{"formula": "SrBa₃Te₄", "sg": "Cmmm, no. 65", "xc": "r²SCAN+rVV10", "vibrational free energy at 50 K [meV per atom]": 14, "vibrational free energy at 100 K [meV per atom]": 6, "vibrational free energy at 200 K [meV per atom]": -27, "vibrational free energy at 298 K [meV per atom]": -72, "vibrational free energy at 600 K [meV per atom]": -255, "vibrational free energy at 1000 K [meV per atom]": -557}
{"formula": "α-Li₂Te₂O₅", "xc": "r²SCAN+rVV10", "vibrational free energy at 50 K [meV per atom]": 66, "vibrational free energy at 100 K [meV per atom]": 64, "vibrational free energy at 200 K [meV per atom]": 54, "vibrational free energy at 298 K [meV per atom]": 36, "vibrational free energy at 600 K [meV per atom]": -54, "vibrational free energy at 1000 K [meV per atom]": -228}
{"formula": "MoMnN₂", "sg": "Pbcm, no. 57", "xc": "r2SCAN", "vibrational free energy at 50 K [meV per atom]": 70, "vibrational free energy at 100 K [meV per atom]": 69, "vibrational free energy at 200 K [meV per atom]": 62, "vibrational free energy at 298 K [meV per atom]": 48, "vibrational free energy at 600 K [meV per atom]": -30, "vibrational free energy at 1000 K [meV per atom]": -190}
{"formula": "perovskite ScSmO₃", "xc": "r2SCAN", "vibrational free energy at 50 K [meV per atom]": 61, "vibrational free energy at 100 K [meV per atom]": 59, "vibrational free energy at 200 K [meV per atom]": 50, "vibrational free energy at 298 K [meV per atom]": 33, "vibrational free energy at 600 K [meV per atom]": -57, "vibrational free energy at 1000 K [meV per atom]": -233}
{"formula": "BaGaSb", "sg": "P3m1", "xc": "r²SCAN+rVV10", "vibrational free energy at 50 K [meV per atom]": 18, "vibrational free energy at 100 K [meV per atom]": 11, "vibrational free energy at 200 K [meV per atom]": -17, "vibrational free energy at 298 K [meV per atom]": -58, "vibrational free energy at 600 K [meV per atom]": -227, "vibrational free energy at 1000 K [meV per atom]": -510}
{"formula": "LiSbF₆", "sg": "R3̄, no. 148", "xc": "r2SCAN", "vibrational free energy at 50 K [meV per atom]": 58, "vibrational free energy at 100 K [meV per atom]": 56, "vibrational free energy at 200 K [meV per atom]": 44, "vibrational free energy at 298 K [meV per atom]": 23, "vibrational free energy at 600 K [meV per atom]": -76, "vibrational free energy at 1000 K [meV per atom]": -264}
{"formula": "CuAl2AsSe2", "sg": "I-4m2", "xc": "r2SCAN", "vibrational free energy at 50 K [meV per atom]": 37, "vibrational free energy at 100 K [meV per atom]": 34, "vibrational free energy at 200 K [meV per atom]": 16, "vibrational free energy at 298 K [meV per atom]": -11, "vibrational free energy at 600 K [meV per atom]": -137, "vibrational free energy at 1000 K [meV per atom]": -363}
{"formula": "Pb₂O₃", "sg": "P2₁/c, no. 14", "xc": "r2SCAN", "vibrational free energy at 50 K [meV per atom]": 46, "vibrational free energy at 100 K [meV per atom]": 42, "vibrational free energy at 200 K [meV per atom]": 25, "vibrational free energy at 298 K [meV per atom]": -1, "vibrational free energy at 600 K [meV per atom]": -120, "vibrational free energy at 1000 K [meV per atom]": -335}
{"formula": "LiAlSe2", "sg": "Pna21", "xc": "r2SCAN", "vibrational free energy at 50 K [meV per atom]": 42, "vibrational free energy at 100 K [meV per atom]": 38, "vibrational free energy at 200 K [meV per atom]": 22, "vibrational free energy at 298 K [meV per atom]": -4, "vibrational free energy at 600 K [meV per atom]": -124, "vibrational free energy at 1000 K [meV per atom]": -341}
{"formula": "Zr₂Na₅F₁₃", "sg": "C2/m, no. 12", "xc": "r2SCAN", "vibrational free energy at 50 K [meV per atom]": 48, "vibrational free energy at 100 K [meV per atom]": 45, "vibrational free energy at 200 K [meV per atom]": 32, "vibrational free energy at 298 K [meV per atom]": 10, "vibrational free energy at 600 K [meV per atom]": -97, "vibrational free energy at 1000 K [meV per atom]": -297}
{"formula": "RhV₃", "sg": "Pm3̄n, no. 223", "xc": "r2SCAN", "vibrational free energy at 50 K [meV per atom]": 41, "vibrational free energy at 100 K [meV per atom]": 39, "vibrational free energy at 200 K [meV per atom]": 27, "vibrational free energy at 298 K [meV per atom]": 5, "vibrational free energy at 600 K [meV per atom]": -105, "vibrational free energy at 1000 K [meV per atom]": -309}
{"formula": "Au₃SbS₃", "sg": "R3c, no. 161", "xc": "r2SCAN", "vibrational free energy at 50 K [meV per atom]": 29, "vibrational free energy at 100 K [meV per atom]": 22, "vibrational free energy at 200 K [meV per atom]": -5, "vibrational free energy at 298 K [meV per atom]": -41, "vibrational free energy at 600 K [meV per atom]": -197, "vibrational free energy at 1000 K [meV per atom]": -462}
{"formula": "perovskite GaDyO₃", "xc": "r2SCAN", "vibrational free energy at 50 K [meV per atom]": 63, "vibrational free energy at 100 K [meV per atom]": 61, "vibrational free energy at 200 K [meV per atom]": 52, "vibrational free energy at 298 K [meV per atom]": 36, "vibrational free energy at 600 K [meV per atom]": -53, "vibrational free energy at 1000 K [meV per atom]": -225}
{"formula": "Fe₄Cu₃HoO₁₂", "sg": "Im3̄, no. 204", "xc": "r²SCAN+U", "vibrational free energy at 50 K [meV per atom]": 67, "vibrational free energy at 100 K [meV per atom]": 66, "vibrational free energy at 200 K [meV per atom]": 58, "vibrational free energy at 298 K [meV per atom]": 42, "vibrational free energy at 600 K [meV per atom]": -41, "vibrational free energy at 1000 K [meV per atom]": -206}
{"formula": "PbSr₂F₆", "sg": "Immm, no. 71", "xc": "r2SCAN", "vibrational free energy at 50 K [meV per atom]": 36, "vibrational free energy at 100 K [meV per atom]": 33, "vibrational free energy at 200 K [meV per atom]": 17, "vibrational free energy at 298 K [meV per atom]": -10, "vibrational free energy at 600 K [meV per atom]": -133, "vibrational free energy at 1000 K [meV per atom]": -355}
{"formula": "pyrochlore Tc₂Nd₂O₇", "xc": "r2SCAN", "vibrational free energy at 50 K [meV per atom]": 62, "vibrational free energy at 100 K [meV per atom]": 61, "vibrational free energy at 200 K [meV per atom]": 51, "vibrational free energy at 298 K [meV per atom]": 34, "vibrational free energy at 600 K [meV per atom]": -56, "vibrational free energy at 1000 K [meV per atom]": -232}
{"formula": "Ba3Sr9Al4O16F4", "sg": "P422", "xc": "r2SCAN", "vibrational free energy at 50 K [meV per atom]": 55, "vibrational free energy at 100 K [meV per atom]": 53, "vibrational free energy at 200 K [meV per atom]": 40, "vibrational free energy at 298 K [meV per atom]": 19, "vibrational free energy at 600 K [meV per atom]": -83, "vibrational free energy at 1000 K [meV per atom]": -276}
{"formula": "CeB₂C", "sg": "R3̄m, no. 166", "xc": "r2SCAN", "vibrational free energy at 50 K [meV per atom]": 91, "vibrational free energy at 100 K [meV per atom]": 90, "vibrational free energy at 200 K [meV per atom]": 83, "vibrational free energy at 298 K [meV per atom]": 70, "vibrational free energy at 600 K [meV per atom]": -2, "vibrational free energy at 1000 K [meV per atom]": -149}
{"formula": "WCoSmNaO₆", "sg": "P2₁, no. 4", "xc": "r²SCAN+U", "vibrational free energy at 50 K [meV per atom]": 62, "vibrational free energy at 100 K [meV per atom]": 60, "vibrational free energy at 200 K [meV per atom]": 50, "vibrational free energy at 298 K [meV per atom]": 32, "vibrational free energy at 600 K [meV per atom]": -60, "vibrational free energy at 1000 K [meV per atom]": -238}
{"formula": "CuCdAlTe3", "sg": "Cm", "xc": "r²SCAN+rVV10", "vibrational free energy at 50 K [meV per atom]": 24, "vibrational free energy at 100 K [meV per atom]": 18, "vibrational free energy at 200 K [meV per atom]": -8, "vibrational free energy at 298 K [meV per atom]": -45, "vibrational free energy at 600 K [meV per atom]": -202, "vibrational free energy at 1000 K [meV per atom]": -470}
{"formula": "alpha-GaO(OH)", "sg": "Pnma", "xc": "r2SCAN", "vibrational free energy at 50 K [meV per atom]": 134, "vibrational free energy at 100 K [meV per atom]": 133, "vibrational free energy at 200 K [meV per atom]": 128, "vibrational free energy at 298 K [meV per atom]": 118, "vibrational free energy at 600 K [meV per atom]": 58, "vibrational free energy at 1000 K [meV per atom]": -69}
{"formula": "C6H2NF5", "sg": "Cc", "xc": "r²SCAN+rVV10", "vibrational free energy at 50 K [meV per atom]": 151, "vibrational free energy at 100 K [meV per atom]": 149, "vibrational free energy at 200 K [meV per atom]": 141, "vibrational free energy at 298 K [meV per atom]": 129, "vibrational free energy at 600 K [meV per atom]": 64, "vibrational free energy at 1000 K [meV per atom]": -65}
{"formula": "KZnAs", "sg": "P-6m2", "xc": "r²SCAN+rVV10", "vibrational free energy at 50 K [meV per atom]": 25, "vibrational free energy at 100 K [meV per atom]": 19, "vibrational free energy at 200 K [meV per atom]": -4, "vibrational free energy at 298 K [meV per atom]": -39, "vibrational free energy at 600 K [meV per atom]": -189, "vibrational free energy at 1000 K [meV per atom]": -448}
{"formula": "Ca2CoSbO6", "sg": "P21/c", "xc": "r²SCAN+U", "vibrational free energy at 50 K [meV per atom]": 63, "vibrational free energy at 100 K [meV per atom]": 62, "vibrational free energy at 200 K [meV per atom]": 54, "vibrational free energy at 298 K [meV per atom]": 38, "vibrational free energy at 600 K [meV per atom]": -47, "vibrational free energy at 1000 K [meV per atom]": -217}
{"formula": "FeSb₂", "sg": "Pnnm, no. 58", "xc": "r2SCAN", "vibrational free energy at 50 K [meV per atom]": 29, "vibrational free energy at 100 K [meV per atom]": 25, "vibrational free energy at 200 K [meV per atom]": 5, "vibrational free energy at 298 K [meV per atom]": -27, "vibrational free energy at 600 K [meV per atom]": -165, "vibrational free energy at 1000 K [meV per atom]": -409}
{"formula": "WTe2", "sg": "Pmn21", "xc": "r²SCAN+rVV10", "vibrational free energy at 50 K [meV per atom]": 25, "vibrational free energy at 100 K [meV per atom]": 20, "vibrational free energy at 200 K [meV per atom]": -3, "vibrational free energy at 298 K [meV per atom]": -37, "vibrational free energy at 600 K [meV per atom]": -185, "vibrational free energy at 1000 K [meV per atom]": -441}
{"formula": "Al(OH)₂I·2H₂O", "sg": "C2/c, no. 15", "xc": "r²SCAN+rVV10", "vibrational free energy at 50 K [meV per atom]": 186, "vibrational free energy at 100 K [meV per atom]": 184, "vibrational free energy at 200 K [meV per atom]": 176, "vibrational free energy at 298 K [meV per atom]": 163, "vibrational free energy at 600 K [meV per atom]": 97, "vibrational free energy at 1000 K [meV per atom]": -34}
{"formula": "Ru₂Ag₃LiO₆", "sg": "C2/m, no. 12", "xc": "r2SCAN", "vibrational free energy at 50 K [meV per atom]": 59, "vibrational free energy at 100 K [meV per atom]": 57, "vibrational free energy at 200 K [meV per atom]": 46, "vibrational free energy at 298 K [meV per atom]": 26, "vibrational free energy at 600 K [meV per atom]": -70, "vibrational free energy at 1000 K [meV per atom]": -254}
{"formula": "BaP15", "sg": "P-1", "xc": "r²SCAN+rVV10", "vibrational free energy at 50 K [meV per atom]": 49, "vibrational free energy at 100 K [meV per atom]": 46, "vibrational free energy at 200 K [meV per atom]": 33, "vibrational free energy at 298 K [meV per atom]": 10, "vibrational free energy at 600 K [meV per atom]": -97, "vibrational free energy at 1000 K [meV per atom]": -298}
{"formula": "Zn₂AgBO₄", "sg": "I4̄2m, no. 121", "xc": "r2SCAN", "vibrational free energy at 50 K [meV per atom]": 75, "vibrational free energy at 100 K [meV per atom]": 72, "vibrational free energy at 200 K [meV per atom]": 62, "vibrational free energy at 298 K [meV per atom]": 44, "vibrational free energy at 600 K [meV per atom]": -44, "vibrational free energy at 1000 K [meV per atom]": -214}
{"formula": "CaSr₂P₂", "sg": "Cmc2₁, no. 36", "xc": "r²SCAN+rVV10", "vibrational free energy at 50 K [meV per atom]": 30, "vibrational free energy at 100 K [meV per atom]": 26, "vibrational free energy at 200 K [meV per atom]": 5, "vibrational free energy at 298 K [meV per atom]": -26, "vibrational free energy at 600 K [meV per atom]": -164, "vibrational free energy at 1000 K [meV per atom]": -406}
{"formula": "Ti₂Zn₃O₇", "sg": "Cmc2₁, no. 36", "xc": "r2SCAN", "vibrational free energy at 50 K [meV per atom]": 63, "vibrational free energy at 100 K [meV per atom]": 61, "vibrational free energy at 200 K [meV per atom]": 52, "vibrational free energy at 298 K [meV per atom]": 35, "vibrational free energy at 600 K [meV per atom]": -54, "vibrational free energy at 1000 K [meV per atom]": -228}